1. Co3Ge2 in P-6m2: r2SCAN+rVV10 (remark: other calculations of this phase find no net moment) net magnetic moment 2.72 μB/formula unit